formula, symmetry, functional, remark, result
HfTiAsSb, P63mc, r2SCAN meta-GGA, -, unit cell volume (8 atoms) 168.6 Å³
Nb4C3Ge, "P63/mmc, No. 194", DFT (PBEsol), -, cell volume V (Z = 2) 200.2 Å³
TiCoRuZn, "F-43m, No. 216", r2SCAN meta-GGA, -, unit-cell volume 210.2 Å³; number of atoms in the cell 16
Ba2SrCaSb2, "P-4m2, No. 115", optB88-vdW, -, conventional cell volume 237.4 Å³; number of formula units Z 1; volume per atom 39.56 Å³
C16H12N8Se2, "P-1, No. 2", HSE06+D3, -, unit-cell volume 412.6 Å³; number of formula units Z 1
AgCu4NiSn2, "Pm, No. 6", DFT (PBEsol), -, unit cell volume 114.7 Å³; number of atoms in the cell 8
Hg2Zn3CdSe6, P1, Stillinger-Weber (force field), -, cell volume V 302.9 Å³; number of formula units Z 1
MgAl2O4, "Imma, No. 74", r2SCAN meta-GGA, -, unit cell volume (Z = 4) 259.6 Å³; volume per atom 9.270 Å³
W2O3S3, "Cmm2, No. 35", PET-OMat-S+D3(BJ) (machine-learned potential), doubtful: it relaxed to a cell whose proportions differ from the given one's by over 8%, cell volume 386.9 Å³; number of atoms in the cell 16
Sr2Mn2CP2, C2/m, r2SCAN meta-GGA, -, volume of the conventional unit cell (Z = 4) 599.2 Å³
NaSi3BO8, P-1, HSE06 hybrid DFT, -, volume of the unit cell 298.2 Å³; number of formula units Z 2
InCl, "Cmcm, No. 63", TPSSh, -, volume of the conventional unit cell (8 atoms) 235.4 Å³
rhombohedral perovskite LaAlO3, -, PET-OMat-S (machine-learned potential), -, conventional cell volume (hexagonal axes) 334.2 Å³; number of atoms in the cell 30
Nd3PbN, "Pm-3m, No. 221", HSE06 hybrid DFT, "doubtful: the cells may be in different spin or electronic states, so their differences needn't come from the stated change", unit-cell volume 134.0 Å³; number of formula units Z 1
MoGaB4, Immm, PET-OMat-S (machine-learned potential), -, cell volume (12 atoms) 108.4 Å³
Nb3Mn, "Pm-3n, No. 223", DFT (PBE), -, unit cell volume (Z = 2) 133.4 Å³
C8H8Cl2N4Pd, "P-1, No. 2", r2SCAN+rVV10, -, conventional cell volume (Z = 2) 513.4 Å³; volume per atom 11.16 Å³
RhCuAs, "F-43m, No. 216", r2SCAN meta-GGA, -, conventional cell volume (Z = 4) 183.3 Å³
HfZrTiTe6, "Cm, No. 8", rev-vdW-DF2, -, cell volume V (18 atoms) 517.6 Å³
Lu5Cu4Al, P4/mmm, HSE06 hybrid DFT, -, volume of the conventional unit cell 204.1 Å³; number of formula units Z 1; volume per atom 20.41 Å³
HfSeS2, "P21/m, No. 11", r2SCAN+rVV10, -, unit cell volume 174.4 Å³; number of atoms in the cell 8
Ti8ON4, "P-4m2, No. 115", r2SCAN meta-GGA, -, cell volume V (13 atoms) 149.6 Å³
Al4PAs3, "P-4m2, No. 115", DFT (PBEsol), -, unit cell volume 178.2 Å³; number of formula units Z 1
TlGaO2, "Ima2, No. 46", HSE06 hybrid DFT, -, unit cell volume (Z = 4) 254.6 Å³; volume per atom 15.91 Å³
MgTiCu4In2, "P4/mmm, No. 123", r2SCAN meta-GGA, -, unit cell volume (Z = 1) 122.4 Å³
CsTe2O6, "R-3m, No. 166", MACE-MPA-0 (machine-learned potential), doubtful, cell volume V (hexagonal axes) 883.9 Å³; number of formula units Z 6
Bi2O2Se, "I4/mmm, No. 139", DFT (PBEsol), -, unit cell volume 182.2 Å³; number of atoms in the cell 10
ordered Ge0.4375Sn0.5625, "P3m1, No. 156", N12, -, unit cell volume 473.4 Å³; number of atoms in the cell 16
Cd3STe2, "I-4m2, No. 119", MACE-MPA-0 (machine-learned potential), -, volume of the conventional unit cell (Z = 2) 394.7 Å³
CdI2-type CoBr2, -, rVV10, -, unit cell volume (Z = 1) 73.71 Å³; volume per atom 24.57 Å³
Hf5TiN6, P4/mmm, PET-OMAD-S (machine-learned potential), -, unit cell volume 133.0 Å³; number of formula units Z 1
Nb3VNi8, "Immm, No. 71", r2SCAN meta-GGA, -, volume of the conventional unit cell (24 atoms) 301.9 Å³